DFT results

[r2SCAN meta-GGA] K3YPu2O9 (potassium yttrium plutonium oxide) [P-3m1, no. 164]: effective density of valence states at 300 K = 6.1e+20 per cm³, distance to the next valence band of its spin = 0.02 eV, distance to the valence top of the other spin = 1.11 eV
[HSE06 hybrid DFT] quartz (silicon(IV) oxide) [P3_221, no. 154], substitutional Ga impurity at the Si site neighboring a substitutional B impurity at the Si site (remark: shallow levels aren't counted): lowest stable charge = -2 e
[DFT (PBEsol)] Ta8V3CrIr4 intermetallic [Pm-3m, no. 221]: volume = 15.4 Å³/atom
[r²SCAN + spin-orbit coupling] HfPtSi (hafnium platinum silicide) [F-43m, no. 216]: r2SCAN gap with the coupling = 1.31 eV
[r2SCAN meta-GGA] lanthanum dioxide carbonate [C2/c, no. 15], calculated at 300 K: frequency below which heat is carried (50%) = 45 cm-1
[r²SCAN+rVV10] PtSe2/MoTeS van der Waals heterostructure: binding energy = 16.4 meV/Å², spacing = 3.34 Å, interface dipole = -0.0693 eV
[r²SCAN+rVV10] glassy 56.5HfO2-34.8SiO2-8.7La2O3 (mol%) (remark: a learned potential made the glass; this method failed its lab check; its conductivities tend to be low): Allen-Feldman thermal conductivity (100 K) = 0.337 W/(m K), Allen-Feldman thermal conductivity (150 K) = 0.455 W/(m K), Allen-Feldman thermal conductivity (200 K) = 0.542 W/(m K), Allen-Feldman thermal conductivity (250 K) = 0.605 W/(m K), Allen-Feldman thermal conductivity (400 K) = 0.711 W/(m K), Allen-Feldman thermal conductivity (500 K) = 0.746 W/(m K)
[r2SCAN meta-GGA] Zn2In2Ga intermetallic [P4/mbm, no. 127]: formation energy = 0.11 eV/atom
[MACE-MPA-0 (machine-learned potential)] ScPt2Zn intermetallic [I4/mmm, no. 139], -2.25% uniaxial strain parallel to [100]: lowest optical phonon at the zone centre (negative if imaginary) = 89.96 cm⁻¹
[r²SCAN + spin-orbit coupling] Na3SmBr6 (sodium samarium bromide) [R-3, no. 148], n-type carriers (remark: The electrons are so heavy that they may hop rather than move in bands, which the calculation assumes): Seebeck coefficient at 900 K (doping 1e+18 per cm³) = -808 μV/K, Seebeck coefficient at 900 K (doping 1e+19 per cm³) = -609 μV/K, Seebeck coefficient at 900 K (doping 1e+20 per cm³) = -411 μV/K, Seebeck coefficient at 900 K (doping 1e+21 per cm³) = -209 μV/K
[DFT-LDA] V2GaC (vanadium gallium carbide) [P6_3/mmc, no. 194], (11-20) surface, 5.8 Å thin film: work function = 4.20 eV
[r²SCAN+rVV10] SrCaZnBi2 [Cmc21], at 300 K: cubic forces at classical thermal displacements percent of harmonic = 21, four phonon percent of heat carrying phonons scattering = 11, tunnelling percent of conductivity = 7
[r2SCAN meta-GGA] α-tungsten monoboride: density = 15.63 g/cm³, energy above competing phases = -62 meV/atom, cohesive energy = 7.46 eV/atom, states at Fermi level = 0.28 per eV per atom [measured: density = 16 g/cm³ (δ, tetragonal), cohesive energy = 7.73 eV per atom (tetragonal, atomization energy from thermochemical data at 298 K)]
[r2SCAN meta-GGA] KCuCrSe2S [P2_1/m, no. 11]: states at the Fermi level per eV per atom of its element (Cu 3d) = 0.35, states at the Fermi level per eV per atom of its element (Cr 3d) = 0.19, states at the Fermi level per eV per atom of its element (Se 4p) = 0.44, states at the Fermi level per eV per atom of its element (S 3p) = 0.18
[HSE06 hybrid DFT] RbNaMgO2 [C2/c], (001) surface, 4.6 Å film: surface electron affinity = 1.41 eV
[r2SCAN meta-GGA] dilithium oxide [P-6, no. 174], (12-31) surface (remark: perhaps lowered by a distortion): surface energy = 0.79 J/m2
[r2SCAN meta-GGA] Y4Ni3Au [Pmm2]: electrons per atom (filled shells, Y 4d) = 2.1, band centre from the Fermi level (filled shells, Y 4d) = -1.93 eV, electrons per atom (filled shells, Ni 3d) = 8.9, band centre from the Fermi level (filled shells, Ni 3d) = -1.69 eV, electrons per atom (filled shells, Au 5d) = 9.5, band centre from the Fermi level (filled shells, Au 5d) = -5.51 eV
[r²SCAN+U] Ag2BiCuF8 (silver bismuth copper fluoride) [P-1, no. 2]: field gradient Vzz (Ag) = 9.53 ×10²¹ V/m², field gradient's asymmetry (Ag) = 0.30, field gradient Vzz (Bi) = 18.3 ×10²¹ V/m², field gradient's asymmetry (Bi) = 0.83, quadrupole coupling size (Bi) = 187 MHz, highest NQR line (Bi) = 29.3 MHz
[r2SCAN meta-GGA] BaTh(PO4)2 [C2/c, no. 15], calculated at 300 K: frequency below which heat is carried (50%) = 47 cm-1, frequency below which heat is carried (90%) = 249 cm-1
[r2SCAN meta-GGA] Dy2SnS5 [Pbam], at 300 K: lattice thermal conductivity (a) = 2.6 W/(m K), lattice thermal conductivity (b) = 3.6 W/(m K), lattice thermal conductivity (c) = 4.6 W/(m K)
[r²SCAN+rVV10 with HSE06 band edges] La2O3(0001) (A-type sesquioxide type)–TiN(001) interface: electron barrier = 1.53 eV
[HSE06 hybrid DFT] CaMgZnAl intermetallic [F-43m, no. 216]: bulk modulus = 43 GPa
[r²SCAN+rVV10] Immm V3B4(001) on Fd-3m YPt2(110): work of separation = 3.87 J/m², shortest distance across = 2.24 Å, contact potential = -0.38 eV
[MACE-MPA-0 (machine-learned potential)] CsRbK2CdAs2 [R3m]: volume = 43.6 Å³/atom
[r2SCAN meta-GGA] AsNO [Cc, no. 9]: density = 3.881 g/cm³, mean distance to the nearest neighbour = 1.742 Å, lattice constant a = 7.024 Å, lattice constant b = 7.070 Å, lattice constant c = 4.887 Å, β of the conventional cell = 132.3 °
[r2SCAN meta-GGA] Na5Sr3 [P4/mmm]: colour CIELAB (L*) = 94, colour CIELAB (a*) = 0.00, colour CIELAB (b*) = 3, colour CIELAB (C*) = 3
[r²SCAN+rVV10 with HSE06 band edges] rubidium cadmium trichloride [Pnma, no. 62], Cd vacancy: zero phonon line (electron capture at charge -1) = 2.33 eV, relaxation energy (electron capture at charge -1) = 1.54 eV, mean phonon energy (electron capture at charge -1) = 24 meV, lower bound on the Huang Rhys factor (electron capture at charge -1) = 65.2, classical barrier to nonradiative capture (electron capture at charge -1) = 0.10 eV, emission peak if radiative (electron capture at charge -1) = 0.79 eV
[r2SCAN meta-GGA] ScCu2Ge2 (scandium copper germanide) [P4/nmm, no. 129]: unscreened plasma energy of free electrons = 4.26 eV, least unscreened plasma energy over polarisations = 2.33 eV, lowest plasmon = 16.19 eV, plasmonic quality −ε1/ε2 at 633 nm = 0.18, sunlight absorbed by an opaque piece = 40 %, daylight through a 10 nm film = 19 %
[PET-OMat-S (machine-learned potential)] InAl2Bi3 intermetallic [Imm2, no. 44]: formation energy = 0.09 eV/atom
[HSE06+D3(BJ)] HgP2 (mercury phosphide) [P6_3/mmc, no. 194], under an applied pressure of 8 GPa (remark: doubtful: it relaxed to a cell whose proportions differ from the given one's by over 8%): theoretical band gap = 0.00 eV
[r2SCAN meta-GGA] Hf3Cu4Si4 (hafnium copper silicide) [Immm, no. 71]: wavelength (dip in reflectance) = 700 nm, reflectance (dip in reflectance) = 46 %
[r2SCAN meta-GGA] pyrochlore Y2Hf2O7 [Fd-3m]: electron density of states mass = 0.69 m_e, effective density of conduction states at 300 K = 1.4e+19 per cm³, distance to the next conduction band = 1.59 eV, hole mass = 1.4 m_e, hole density of states mass = 4.0 m_e, effective density of valence states at 300 K = 2e+20 per cm³